Al2Ga7Mg2 (P-1) by DFT-r2SCAN => width of hyperbolic range 0.00 eV, mean interband ε2 from 800 to 2500 nm 90
Ga2RhY (Cmcm) by DFT-r2SCAN => width of hyperbolic range 0.00 eV, mean interband ε2 from 800 to 2500 nm 27
ZnZr3 (Pmma) by DFT-r2SCAN => width of hyperbolic range 0.00 eV, mean interband ε2 from 800 to 2500 nm 49
Al2Ga9Mg (P4/mmm) by DFT-r2SCAN => width of hyperbolic range 0.00 eV, mean interband ε2 from 800 to 2500 nm 118
Ga4Zn3PdLa2 (P-4m2) by DFT-r2SCAN => width of hyperbolic range 0.00 eV, mean interband ε2 from 800 to 2500 nm 33
Al17La2 (R-3m) by DFT-r2SCAN => width of hyperbolic range 0.00 eV, mean interband ε2 from 800 to 2500 nm 99
Ga5Sr (I4/mmm) by DFT-r2SCAN => width of hyperbolic range 0.47 eV, mean interband ε2 from 800 to 2500 nm 30
In3LaSr2 (Cmmm) by DFT-r2SCAN => width of hyperbolic range 0.00 eV, mean interband ε2 from 800 to 2500 nm 28
Zn4Ni5Mn (P4/mmm) by DFT-r2SCAN => width of hyperbolic range 0.00 eV, mean interband ε2 from 800 to 2500 nm 26
Al2ZrSc (Pmma) by DFT-r2SCAN => width of hyperbolic range 0.00 eV, mean interband ε2 from 800 to 2500 nm 31
YZrGa (P4/nmm) by DFT-r2SCAN => width of hyperbolic range 0.00 eV, mean interband ε2 from 800 to 2500 nm 30
Ba3Au4 (Cmcm) by DFT-r2SCAN => width of hyperbolic range 0.00 eV, mean interband ε2 from 800 to 2500 nm 24
Pt3PdSr2Si4 (P-4m2) by DFT-r2SCAN => width of hyperbolic range 0.00 eV, mean interband ε2 from 800 to 2500 nm 40
Zn5Pd5Sr2 (Pmmm) by DFT-r2SCAN => width of hyperbolic range 0.00 eV, mean interband ε2 from 800 to 2500 nm 37
Al3Zn4Ag2 (P3m1) by DFT-r2SCAN => width of hyperbolic range 0.00 eV, mean interband ε2 from 800 to 2500 nm 111
CaNi2Zn10 (Fmmm) by DFT-r2SCAN => width of hyperbolic range 0.00 eV, mean interband ε2 from 800 to 2500 nm 52